HISS gives Sr2ZnGa3Al4 (P-4m2) a unit cell volume of 209.7 Å³, a number of atoms in the cell of 10 and a volume per atom of 20.97 Å³.
r2SCAN+U gives CrMnK2O4 (#82) a volume of the unit cell (Z = 2) of 253.6 Å³.
r²SCAN gives Ti3La2Cs2O10 (#14) a unit cell volume (34 atoms) of 496.4 Å³.
LDA predicts that Zr6C (#162) has a unit-cell volume (7 atoms) of 139.6 Å³ and a volume per atom of 19.94 Å³.